ordered Hf0.75Zr0.25O2 (space group P1, No. 1), vacancy on the zirconium sublattice by r2SCAN with HSE06 band edges -> PL band width W(300 K) for electron capture by the -3 state 0.77 eV
PF3 (space group P213) by r2SCAN+rVV10 -> volume per atom 17 Å3/atom